Calculations on Ca1 F6 V1 [C2/m, no. 12] with r²SCAN+U yield a T_C of 0.78 K, a mean-field estimate of the ordering temperature of 1.0 K, a paramagnetic Curie temperature θ_p of 1.0 K, an energy width of the spin-wave spectrum of 0.90 meV, a magnon stiffness constant D of 2.6 meV Å² and an exchange stiffness constant A_ex of 0.01 pJ/m.

Calculations on Co1 Fe1 Si2 Y2 [P-4m2, no. 115] with DFT (r2SCAN) yield a T_C of 352 K, a mean-field estimate of the ordering temperature of 637 K, a paramagnetic Curie temperature θ_p of -1060 K and an energy width of the spin-wave spectrum of 581 meV.

With DFT (r2SCAN), we obtain for Ca1 La2 Sc1 [P4/mmm, no. 123] a T_C of 65 K, a mean-field estimate of the ordering temperature of 99 K, a paramagnetic Curie temperature θ_p of 85 K and an energy width of the spin-wave spectrum of 611 meV.

With r²SCAN+rVV10, we obtain for Bi2 Se4 V1 [C2/m, no. 12] a T_C of 26 K, a mean-field estimate of the ordering temperature of 55 K, a paramagnetic Curie temperature θ_p of 52 K, an energy width of the spin-wave spectrum of 19 meV, a magnon stiffness constant D of 29 meV Å² and an exchange stiffness constant A_ex of 0.19 pJ/m.

Calculations on Co2 Ga1 Ge1 [P4/mmm, no. 123] with DFT (r2SCAN) yield a T_C of 336 K, a mean-field estimate of the ordering temperature of 435 K, a paramagnetic Curie temperature θ_p of 435 K and an energy width of the spin-wave spectrum of 607 meV.

Calculations on Ag2 Ca1 F8 Ir1 [P2/m, no. 10] with DFT (r2SCAN) yield a T_C of 84 K, a mean-field estimate of the ordering temperature of 163 K, a paramagnetic Curie temperature θ_p of 163 K and an energy width of the spin-wave spectrum of 193 meV.

In experiments on V3O7 (C2/c), the Curie-Weiss temperature is 4 K. Calculations on trivanadium heptaoxide [Pmmn, no. 59] with r²SCAN+U+rVV10 yield a T_C of 3.5 K, a mean-field estimate of the ordering temperature of 5.1 K, a paramagnetic Curie temperature θ_p of 5.1 K, an energy width of the spin-wave spectrum of 5.8 meV, a magnon stiffness constant D of 11 meV Å² and an exchange stiffness constant A_ex of 0.04 pJ/m.

Calculations on AlVO3 [Pnma] with r²SCAN+U yield a T_C of 81 K, a mean-field estimate of the ordering temperature of 116 K, a paramagnetic Curie temperature θ_p of 116 K, an energy width of the spin-wave spectrum of 52 meV, a magnon stiffness constant D of 62 meV Å² and an exchange stiffness constant A_ex of 1.1 pJ/m.

Calculations on Ba2YIrO6 [Fm-3m] with DFT (r2SCAN) yield a T_C of 256 K, a mean-field estimate of the ordering temperature of 332 K, a paramagnetic Curie temperature θ_p of 332 K and an energy width of the spin-wave spectrum of 125 meV.